Calculated properties

compound, space group, theory, remark, cell volume (6 atoms) [Å³]
FeCoNi, I4mm, SevenNet-0 (machine-learned potential), doubtful: it relaxed to a cell whose proportions differ from the given one's by over 8%, 65.37